DFT results

[r²SCAN's bands fitted to HSE06's (with spin-orbit coupling)] tetragonal ZnGa2SiN4 (#82), temperature: 600, bands: hse06, doping: 21: band gap (+) or band overlap (−) of the band structure used, in HSE06 with SOC = 3.72 eV